Computed values

vdW-DF predicts that TaGa3 (space group I4/mmm) (remark: doubtful) has a mean carrier speed at the Fermi energy of 3.719 10⁵ m/s.
LDA gives HgF2 (space group Fm-3m) a calculated band gap E$_g$ of 1.04 eV.
LDA gives SiGe7 (space group P-43m) a cell volume per atom of 22.3 Å³/atom.
r²SCAN+rVV10 predicts that NiAs$_2$ (nickel diarsenide) (space group #15) has a lowest optical phonon frequency of 78 cm-1 and a maximum phonon frequency ω$_{max}$ at Γ (with NAC) of 329 cm-1.
rev-vdW-DF2 predicts that graphite (C) (space group P63/mmc) (+1.5% biaxial strain in the (0001) plane) has a relative change in the (0001) interplanar spacing of 0.293 %.
r2SCAN predicts that Au$_2$ZrAl (space group #225) has a cell volume per atom of 18.1 Å³/atom.
r²SCAN+rVV10 gives LiI$_7$O$_{18}$ (space group #143) a density of 5.15 g cm⁻³ and a cohesive energy per atom of 2.82 eV/atom.
r2SCAN predicts that SrCa$_2$MoO$_6$ (space group #2) has a magnetic moment of 0.00 μB/atom.